Simulation summary

La on Sr's site in SrGa2O4 (P21/c) (site 4e at 0.46 0.74 0.15) was studied in r2SCAN with HSE06 band edges, where its (0/+) CTL above the VBM equals 4.88 eV and its (0/+) CTL below the CBM equals 0.05 eV. A small electron polaron in β-Ga₂Se₃ was studied in r2SCAN meta-GGA (remark: no self-trapped carrier was found), where its polaron self-trapping energy equals 0.00 eV. Within r2SCAN meta-GGA, Sr₂InHfO₆ (No. 14) is found to have a saturation magnetic polarisation Js of 0.084 T and a spin polarization at the Fermi level of -100 %. BaHfBi₂O₈ (No. 12) was studied in DFT (PBEsol), where its average electron effective mass equals 0.26 m_e. AuGeAs2 (C2/m) was studied in DFT (PBEsol), where its frequency of the lowest Γ-point optical mode (negative values denote imaginary frequencies) equals 53.69 1/cm. Within r2SCAN+SOC, ScNb₂Si₂ (No. 127) is found to have a heat of formation of -0.77 eV/atom. Be2V2O7 (C2/c) was studied in r2SCAN shifted to the HSE06 gap, where its refractive index at 589 nm at 3° to the c axis equals 2.07, its refractive index n along [010] at λ = 589 nm equals 2.08 and its refractive index at 589 nm nearly parallel to a* equals 2.13. cubic AlSb(110)/tetragonal CuGaSe₂(110), fit 2 was studied in r2SCAN+rVV10, where its work of separation (WoS) equals 0.632 J m⁻², its minimum interfacial distance equals 2.43 Å and its interfacial dipole equals -0.290 eV. Fe₄Pt₅Al (No. 123) was studied in r2SCAN meta-GGA, where its shear modulus G equals 92.1 GPa, its elastic modulus equals 242 GPa, its lateral contraction ratio ν equals 0.31, its density equals 14.5 g/cm^3, its bulk modulus under hydrostatic loading equals 214 GPa and its universal anisotropy equals 0.53. anhydrite II (CaSO₄) was studied in r2SCAN meta-GGA, where its r.m.s. amplitude of vibration of calcium parallel to the a axis at 298 K equals 0.099 Å, its rms displacement of Ca along the b axis at 298 K equals 0.081 Å, its rms displacement of Ca along c at 298 K equals 0.083 Å, its r.m.s. amplitude of vibration of sulfur parallel to the a axis at 298 K equals 0.083 Å, its rms displacement of S along the b axis at 298 K equals 0.071 Å and its rms displacement of S along c at 298 K equals 0.080 Å. Within r2SCAN meta-GGA, Zn₂Al (No. 139) is found to have a width of the photon-energy range with hyperbolic dispersion of 0.00 eV and an avg. Im ε_inter for λ from 800 to 2500 nm of 18. C₁₅H₁₃Br₄NO₄ (No. 2) was studied in r2SCAN+rVV10, where its 2p orbital population per N atom (occupied states) equals 3.5, its centre of gravity of the occupied N 2p states with respect to the top of the valence band equals -3.61 eV, its 4p orbital population per Br atom (occupied states) equals 5.0 and its centre of gravity of the occupied Br 4p states with respect to the top of the valence band equals -2.33 eV. Mg2GaVO6 (R3) was studied in r2SCAN meta-GGA (remark: signs depend on the cell's orientation), where its purely electronic Pockels coefficient r33 equals 0.06 pm/V, its purely electronic Pockels coefficient r13 equals 1.46 pm/V, its purely electronic Pockels coefficient r51 equals 1.57 pm/V, its purely electronic Pockels coefficient r22 equals 0.67 pm/V, its purely electronic Pockels coefficient r41 equals 0.00 pm/V and its purely electronic Pockels coefficient r11 equals 0.05 pm/V. Within HSE06 hybrid DFT, Ba₂In₂O₅ (No. 14) is found to have a frequency of the lowest Γ-point optical mode (negative values denote imaginary frequencies) of -71.13 1/cm. Ca2AgZnF8 (P-1) was studied in r2SCAN meta-GGA, where its energy above the hull (EAH) equals 54 meV atom⁻¹, its cohesive energy of the solid equals 4.35 eV/atom and its density equals 4.29 g/cm^3. the Ge₄Te₃Se (11-20) surface (No. 160) (top layer a half layer of Te, then Ge) was studied in r2SCAN+rVV10, where its shift of the outer Te atoms toward the vacuum, relative to the slab midplane equals 0.03 Å.